Calculated properties

- TiSn6F16 (C2/c): r2SCAN and r2SCAN+rVV10 high-frequency relative permittivity 3.28, phonon contribution to the static permittivity 18.9, index of refraction 1.81, n_max − n_min 0.057, reflectivity below the band gap 0.083, electronic polarisability 37.9 Å³ per formula unit
- K3MnH5 (I4/mcm): r2SCAN and HSE06 high-frequency relative permittivity 2.84, phonon contribution to the static permittivity 5.61, index of refraction 1.69, n_max − n_min 0.011, reflectivity below the band gap 0.065, electronic polarisability 15.0 Å³ per formula unit
- Pb3W2O9 (C2): r2SCANh high-frequency relative permittivity 5.07, wavenumber of the lowest optical phonon at the Γ point 27 cm⁻¹, maximum phonon frequency ω_max at Γ (with NAC) 942 cm⁻¹
- K2Pb(OH)6 (R-3): HSE high-frequency relative permittivity 2.78, index of refraction 1.67, n_max − n_min 0.040, reflectivity below the band gap 0.063, electronic polarisability 14.5 Å³ per formula unit